DFT results

crystal & symmetry & case & method & remark & result \\
\hline
a-W0.33Ni0.25P0.25B0.17 & - & - & DFT (r2SCAN) & a learned potential made the glass; this method failed its lab check & total thermal conductivity at 300 K 3.76 W/(m K); electronic thermal conductivity at 300 K 3.32 W/(m K); vibrational thermal conductivity at 300 K 0.45 W/(m K) \\
Fe2Zr4N & No. 227 & isolated Nb solute atom & DFT (r2SCAN) & it replaces Zr & heat of solution at saturation -0.38 eV; change of volume -3.7 Å³ per solute atom \\
(100)-oriented SnPt2Ca2 surface & No. 71 & film 8.9 angstroms in thickness & DFT (r2SCAN) & - & mean distance to the nearest neighbour 2.781 Å; distance between the film's outermost nuclei 7.093 Å; shortest distance between two atoms 2.659 Å \\
AuY6Se3S2 & No. 12 & - & DFT (r2SCAN) & - & calculated band gap with spin-orbit coupling 0.00 eV \\
Cr3C2 & Pnma & - & DFT (r2SCAN) & metallic, and in good metals electrons carry most of the heat & bulk over shear modulus 1.41; longitudinal sound speed 8.22 km/s; transverse sound speed 4.97 km/s; mean sound speed 5.49 km/s; Debye temperature 789 K; minimum lattice thermal conductivity 2.4 W/(m K) \\
CdAgLaAs2 & No. 156 & - & DFT (LDA) & - & calculated band gap 0.32 eV \\
Cs4CuAuP2 & C2/m & - & r2SCAN+rVV10 & - & mean Bader charge (Cs) 0.70 e; mean Bader charge (Cu) -0.04 e; mean Bader charge (Au) -0.55 e; mean Bader charge (P) -1.11 e \\
tetragonal BiLaOS2 & - & - & r2SCAN + spin-orbit coupling & The undoped crystal's own electrons and holes change the coefficient by 10 μV/K or more up to 10¹⁸ per cm³ at 600 K and up to 10¹⁹ at 900 K, and the second set's often at heavier doping and lower temperature too. Those values, of which some even have their sign reversed, hang on the gap, and on giving electrons and holes the same relaxation time. r2SCAN usually makes a gap too narrow. HSE06 gives these bands a gap of 0.68 eV & undoped Seebeck coefficient (a, 300 K) -202 μV/K; undoped Seebeck coefficient (a, 600 K) -135 μV/K; undoped Seebeck coefficient (a, 900 K) -129 μV/K; undoped Seebeck coefficient (c, 300 K) 728 μV/K; undoped Seebeck coefficient (c, 600 K) 541 μV/K; undoped Seebeck coefficient (c, 900 K) 571 μV/K \\
(001)-oriented InCo2Y surface & No. 51 & film 7.1 angstroms in thickness & PBEsol+DMFT & - & largest lasting moment of a d shell in the paramagnet 0.637 μB; largest instantaneous moment of a d shell 1.550 μB; mass enhancement of the quasiparticles 1.828 \\
Tl5Br4Cl & No. 71 & - & r2SCAN+rVV10 & - & electron density of states mass 0.76 m_e; effective density of conduction states at 300 K 1.7e+19 per cm³; distance to the next conduction band 0.33 eV; hole mass 0.44 m_e; hole density of states mass 1.1 m_e; effective density of valence states at 300 K 2.7e+19 per cm³ \\
VMgCl4 & No. 10 & - & r2SCAN + spin-orbit coupling & - & orbital moments (spins along a, V) -0.022 μB \\
cubic VSrO3 & - & u: 4.2, j: 0.48, bands: r2scan, kelvin: 600 & r2SCAN+DMFT on the frontier bands at 600 K with U = 4.2 eV and J = 0.48 eV & - & instantaneous local moment along one axis by DMFT on the frontier bands 1.01 μB \\